Within r²SCAN+rVV10, Imma BaAg2(011) on Fm-3m Cu(111) is found to have an interfacial work of separation of 1.77 J/m^2, a shortest distance across the interface of 2.49 angstrom and a work function difference (BaAg2 minus Cu) of -2.66 eV.